amorphous Si₂₆As₁₄Te₄₈S₁₂ / r2SCAN+rVV10 (remark: a learned potential made the glass; this method failed its lab check; its conductivities tend to be low) / harmonic Allen-Feldman heat conductivity at 300 K: 0.110 W/m-K / thermal diffusivity at 300 K: 0.0974 mm²/s
amorphous Ga₁₇Se₈₃ / r2SCAN+rVV10 (remark: a learned potential made the glass; this method failed its lab check; its conductivities tend to be low) / harmonic Allen-Feldman heat conductivity at 300 K: 0.145 W/m-K / thermal diffusivity at 300 K: 0.106 mm²/s
amorphous 68.4ZrO₂·31.6Y₂O₃ / r2SCAN+rVV10 (remark: a learned potential made the glass; this method failed its lab check; its conductivities tend to be low) / harmonic Allen-Feldman heat conductivity at 300 K: 0.977 W/m-K / thermal diffusivity at 300 K: 0.408 mm²/s
amorphous Si50Al40Ti10 oxide / r2SCAN+rVV10 (remark: a learned potential made the glass; this method failed its lab check; its conductivities tend to be low) / harmonic Allen-Feldman heat conductivity at 300 K: 1.02 W/m-K / thermal diffusivity at 300 K: 0.502 mm²/s
amorphous 43.9Ta₂O₅·56.1MgO / r2SCAN+rVV10 (remark: a learned potential made the glass; this method failed its lab check; its conductivities tend to be low) / harmonic Allen-Feldman heat conductivity at 300 K: 0.784 W/m-K / thermal diffusivity at 300 K: 0.321 mm²/s
amorphous Zn74In26 oxide / r2SCAN+rVV10 (remark: a learned potential made the glass; this method failed its lab check; its conductivities tend to be low) / harmonic Allen-Feldman heat conductivity at 300 K: 0.784 W/m-K / thermal diffusivity at 300 K: 0.293 mm²/s
amorphous (HfO₂)₀.₅₅(SiO₂)₀.₄₅ / r2SCAN+rVV10 (remark: a learned potential made the glass; this method failed its lab check; its conductivities tend to be low) / harmonic Allen-Feldman heat conductivity at 300 K: 0.605 W/m-K / thermal diffusivity at 300 K: 0.287 mm²/s
amorphous (TiO₂)₀.₉₄₇(Bi₂O₃)₀.₀₅₃ / r2SCAN+rVV10 (remark: a learned potential made the glass; this method failed its lab check; its conductivities tend to be low) / harmonic Allen-Feldman heat conductivity at 300 K: 1.10 W/m-K / thermal diffusivity at 300 K: 0.424 mm²/s
amorphous Ge₁₀As₅Te₈₅ / r2SCAN+rVV10 (remark: a learned potential made the glass; this method failed its lab check; its conductivities tend to be low) / harmonic Allen-Feldman heat conductivity at 300 K: 0.125 W/m-K / thermal diffusivity at 300 K: 0.111 mm²/s
amorphous 64SiO₂·23ZnO·13ZrO₂ / r2SCAN+rVV10 (remark: a learned potential made the glass; this method failed its lab check; its conductivities tend to be low) / harmonic Allen-Feldman heat conductivity at 300 K: 0.729 W/m-K / thermal diffusivity at 300 K: 0.374 mm²/s
amorphous Si₆₇N₃₃ (at.%, ρ = 2.327 g/cm³) / r2SCAN+rVV10 (remark: a learned potential made the glass; this method failed its lab check; its conductivities tend to be low) / harmonic Allen-Feldman heat conductivity at 300 K: 0.822 W/m-K / thermal diffusivity at 300 K: 0.483 mm²/s
amorphous Al₀.₉₅La₀.₀₅O₀.₆N₀.₆ / r2SCAN+rVV10 (remark: a learned potential made the glass; this method failed its lab check; its conductivities tend to be low) / harmonic Allen-Feldman heat conductivity at 300 K: 1.40 W/m-K / thermal diffusivity at 300 K: 0.591 mm²/s